DFT results

crystal  space group  system  functional  result
HfVS4  P2/m, monoclinic  2D slab, layer count 1  PBE+D3(BJ)  cleaving energy 0.50 J/m^2
LiAgF4  C2/m, monoclinic  -  HSE06 hybrid DFT  ΔH_f -1.72 eV atom⁻¹
Li2PO2N  Cmc21  -  r2SCAN meta-GGA  density ρ 2.64 g cm⁻³; formation energy ΔE_cp relative to the most competing phases -7 meV/atom; atomisation energy per atom 4.89 eV atom⁻¹
Y5Mg3H8  P4/mmm, tetragonal  -  r2SCAN meta-GGA  density ρ 3.58 g cm⁻³; formation energy ΔE_cp relative to the most competing phases 14 meV/atom; atomisation energy per atom 3.39 eV atom⁻¹; N(E_F) 0.32 per eV per atom